Simulation summary

We ran DFT-r2SCAN on the yttrium tantalum rhodium germanide Y<sub>2</sub>TaRh<sub>4</sub>Ge<sub>3</sub> [P-4m2] and found that its modulus of rigidity is 41.4 GPa, its Young's modulus (Y) is 114 GPa, its Poisson ratio (ν) is 0.38, its mass density is 9.17 g cm⁻³, its bulk modulus B is 158 GPa and its universal anisotropy is 0.54. When the rubidium lead lanthanum chloride RbPb<sub>2</sub>LaCl<sub>8</sub> [Pmmm] is calculated with r2SCAN+rVV10, the hull distance is 57 meV atom⁻¹, the E<sub>coh</sub> is 3.85 eV per atom, the mass density is 4.39 g cm⁻³ and the formation enthalpy with spin-orbit coupling is -1.978 eV per atom. When Ta<sub>14</sub>NbRh intermetallic [Cmmm] is calculated with DFT-r2SCAN, the mass density is 16.01 g cm⁻³, the energy relative to competing phases is 15 meV atom⁻¹, the E<sub>coh</sub> is 7.79 eV per atom and the total DOS at the Fermi energy is 1.01 per eV per atom. When Cs2LiCo(CN)6 [Fm-3m] is calculated with DFT-r2SCAN, the energy separation between the two highest valence bands is 0.00 eV.